DFT results

- Hf2AuZn (P4/mmm): DFT (r2SCAN) optical dielectric constant (real part, 633 nm) -3.0, optical dielectric constant (imaginary part, 633 nm) 12